Within r²SCAN, LiScS2 (space group Pm) is found to have a density of 2.66 g/cm³, an energy above competing phases of 35 meV/atom and a cohesive energy of 4.87 eV/atom.
CuZnSe2 (space group I-42d) was studied in r²SCAN, where its density equals 5.56 g/cm³, its energy above competing phases equals 49 meV/atom, its cohesive energy equals 3.08 eV/atom and its states at Fermi level equals 0.74 per eV per atom.
KNa2VO4 (space group I-42m) was studied in r²SCAN, where its density equals 2.78 g/cm³ and its cohesive energy equals 4.74 eV/atom.
HfCuGe2 (space group P4/nmm) was studied in r²SCAN, where its density equals 9.98 g/cm³, its energy above competing phases equals -3 meV/atom, its cohesive energy equals 4.94 eV/atom and its states at Fermi level equals 0.38 per eV per atom.
Within r²SCAN+U, Ra2FeO3I (space group P4/nmm) is found to have a density of 7.23 g/cm³ and an energy above competing phases of 49 meV/atom.
RhPtCu2Zn4 (space group I4/mmm) was studied in r²SCAN, where its density equals 10.88 g/cm³, its cohesive energy equals 3.43 eV/atom and its states at Fermi level equals 0.283 per eV per atom.
Within r²SCAN, Ba2Cu2O5 (space group Pmmm) is found to have a density of 6.29 g/cm³, a cohesive energy of 4.57 eV/atom and a states at Fermi level of 0.432 per eV per atom.
La2Bi (space group I4/mmm) was studied in r²SCAN, where its density equals 7.81 g/cm³, its energy above competing phases equals -31 meV/atom, its cohesive energy equals 4.30 eV/atom and its states at Fermi level equals 0.78 per eV per atom.
alpha-hexacelsian (BaAl2Si2O8) was studied in r²SCAN, where its density equals 3.28 g/cm³, its energy above competing phases equals -47 meV/atom and its cohesive energy equals 6.45 eV/atom. Experiment gives BaAl2Si2O8 (celsian, C2/c) a density of 3.37 g/cm³ (given as specific gravity).
Within GGA-PBE, TiNb2Sn (space group P42/mmc) is found to have a density of 7.87 g/cm³, an energy above competing phases of 16 meV/atom, a cohesive energy of 5.81 eV/atom and a states at Fermi level of 1.86 per eV per atom.
Fe2OCl4 (space group Amm2) was studied in r²SCAN+U, where its density equals 2.32 g/cm³ and its energy above competing phases equals 114 meV/atom.
Within r²SCAN, La2Fe2P2N (space group C2/m) is found to have a density of 6.31 g/cm³, an energy above competing phases of 67 meV/atom, a cohesive energy of 5.22 eV/atom and a states at Fermi level of 0.46 per eV per atom.
ThTa2O4N2 (space group C2/m) was studied in vdW-DF3-opt2, where its density equals 9.21 g/cm³ and its energy above competing phases equals 53 meV/atom.
Li2FeSbO6 (space group R3) was studied in r²SCAN+U, where its density equals 4.62 g/cm³ and its energy above competing phases equals 106 meV/atom.
Rb2Pt (space group Fm-3m) was studied in r²SCAN+rVV10, where its density equals 5.19 g/cm³ and its cohesive energy equals 2.55 eV/atom.
Within r²SCAN+rVV10, PmSmN2 (space group R-3m) is found to have a density of 8.24 g/cm³ and an energy above competing phases of -1 meV/atom.